Computed values

Task: estimate the r²SCAN result for Al2 Mg1 Y2 (#65).
Answer: mean Bader charge (Y) 1.31 e, mean Bader charge (Mg) 0.03 e and mean Bader charge (Al) -1.33 e

Task: estimate the r²SCAN with HSE06 band edges result for Ba replacing Cs (Ba(Cs)) in Cs2 F6 Zr1 (#164) (remark: further charges may be stable).
Answer: emission width at 300 K (hole capture at charge 0) 0.76 eV